Calculated properties

Compound; Symmetry; System; Theory; Remark; Result
Zr5CrSb2; I4/mcm; (110) surface; r2SCAN; -; surface energy 1.29 J m⁻²
Al2GaIn3N5Sb; Cm; -; SCAN+rVV10; doubtful; N(E) within ~0.4 eV of EF 0.195 states/eV per atom
BaGaHSn; P3m1; Sn interstitial (Sn_i), in equilibrium with the host's decomposition products; r²SCAN with HSE06 band edges; -; defect formation energy at mid-gap 3.72 eV
Pt2SSe2Te; P3m1; -; HSE06; -; theoretical Eg^dir 1.258 eV
AgI; F-43m; -; r²SCAN and r²SCAN+rVV10; signs depend on the cell's orientation; ionic Pockels coefficient r41 -3.21 pm/V
Cs5GeP3; Pnma; -; r²SCAN+rVV10 shifted to the HSE06 gap; -; "a-axis refractive index at 589 nm 3.08; refractive index along the b axis at 589 nm 2.38; c-axis refractive index at 589 nm 3.21"
BaTe; P63/mmc; N substitutional on Te (N_Te); HSE06; -; "ε(+2/+1) − Ev 0.01 eV; Ec − ε(+2/+1) 1.99 eV"
ordered InTe0.5Se0.5; P3m1; -; HSE06+D3; -; "a-axis length 4.178 Å; c lattice constant 35.05 Å; volumetric mass density 5.467 g/cm^3; mean nearest-neighbor separation 2.738 Å"
ZnxMg1−xS (x = 0.0625)/ZnxMg1−xSe (x = 0.9375) heterojunction on GaAs(001); -; -; HSE06 with spin–orbit coupling; -; "conduction band offset of Zn0.9375Mg0.0625Se with respect to Zn0.0625Mg0.9375S -0.484 eV; valence band offset of Zn0.0625Mg0.9375S with respect to Zn0.9375Mg0.0625Se -1.527 eV; theoretical band gap of Zn0.0625Mg0.9375S 4.382 eV; theoretical band gap of Zn0.9375Mg0.0625Se 2.371 eV"
AlGa2; I4/mmm; on the lattice of InGa2; HSE06; doubtful; mean carrier speed at the Fermi energy 12.18 10⁵ m/s
Ba5I4Sb; I4/m; -; r2SCAN; -; enthalpy of formation -1.61 eV atom⁻¹
F6GeK2V; P-1; -; r²SCAN+U shifted to the HSE06 gap; -; "n∞ 1.61; electronic contribution to the dielectric constant 2.58; real part of the complex refractive index at 589 nm 1.63; Δn(λ → ∞) 0.005; birefringence at 589 nm 0.005; Vd 30"
Ba16Cu31InO32(10-1) surface; C2/m; -; r2SCAN; perhaps lowered by a distortion; surface energy 0.74 J m⁻²
BiInLa6; P4/mmm; -; r2SCAN; -; "unscreened plasma frequency 3.35 eV; Fermi velocity vF (rms) 3.44 ×10⁵ m/s; ρλ 16.2 ×10⁻¹⁶ Ω m²; lowest free-carrier plasma energy 3.16 eV; maximum plasma frequency 3.45 eV; ρ0λ along the best axis 15.5 ×10⁻¹⁶ Ω m²"
CTiV; I-42d; -; r2SCAN; -; "average QTAIM charge of Ti 1.26 e; average QTAIM charge of V 0.95 e; average QTAIM charge of C -2.21 e"
R-3c Al2O3(01-12) on Pna21 CdP2(010), fit 2; -; -; r²SCAN+rVV10 with HSE06 band edges; -; "valence band offset of Al2O3 with respect to CdP2 -3.79 eV; conduction band offset of Al2O3 with respect to CdP2 2.28 eV"
MgGeAs2; I-42d; -; r2SCAN; without LO-TO splitting; highest phonon wavenumber at q = 0 (without LO–TO splitting) 293 cm⁻¹
AlGa3In2Sb6; Pmm2; -; r2SCAN; -; "lowest Γ-point phonon frequency excluding acoustic modes (imaginary reported as negative) 38.16 cm⁻¹; average lattice thermal conductivity at 300 K 13.96 W m⁻¹ K⁻¹; average lattice thermal conductivity of the isotopically pure crystal at 300 K 14.09 W m⁻¹ K⁻¹"
Zn2SeS; P3m1; S vacancy; r²SCAN with HSE06 band edges; -; "E_ZPL (hole capture, initial charge +1) 1.65 eV; ⟨ħω⟩ (h⁺ capture, initial q = +1) 15 meV; classical activation energy for non-radiative capture of a hole by the defect with charge +1 0.05 eV"
PbS24Sn11; R-3; -; HSE06+D3; -; theoretical bandgap 1.70 eV
Ag2CaF6Pd; C2/m; -; r2SCAN; -; "Ag-site Vzz -8.71 ×10²¹ V/m²; silver electric field gradient (EFG) asymmetry parameter 0.10; Ca-site Vzz 4.16 ×10²¹ V/m²; calcium electric field gradient (EFG) asymmetry parameter 0.89; magnitude of CQ(Ca) 4.11 MHz; max. NQR freq. (Ca) 0.806 MHz"
La2Pt5Si; Imm2; -; r2SCAN; -; "R at λ = 450 nm 48 %; R at λ = 550 nm 52 %; R at λ = 633 nm 59 %; R at λ = 650 nm 60 %"
Ba2CrNbO6; Fm-3m; -; r²SCAN+U; -; "Nb–O nearest-neighbor distance 2.00 Å; Cr–O nearest-neighbor distance 2.03 Å; Ba–O nearest-neighbor distance 2.85 Å"
AlBaHfIr; F-43m; -; PBEsol; -; lowest Γ-point phonon frequency excluding acoustic modes (imaginary reported as negative) 91.28 cm⁻¹